{"compound": "La5V3O7Se6", "space_group": "Pmmn", "method": "DFT (r2SCAN)", "energy of formation [eV/atom]": -2.69}
{"compound": "SrBr2", "space_group": "P4/n, tetragonal", "method": "r²SCAN+rVV10", "energy of formation [eV/atom]": -2.42, "experimental value": "formation enthalpy = -717.6 kJ/mol, or -2.479 eV/atom (298 K)"}